Simulation summary

r²SCAN run on Sm2SiO4Se (Pbcm, orthorhombic) finished: K = 115 GPa
r²SCAN run on Mg4Sc3Si8O24 (P2) finished: K = 111 GPa